Simulation summary

* Yb-Ga-Al compound YbGa₂Al₂ (I4/mmm), (100) surface plane, t_film = 8.3 Å: r2SCAN meta-GGA distance between the film's outermost nuclei 6.589 Å, shortest distance between two atoms 2.475 Å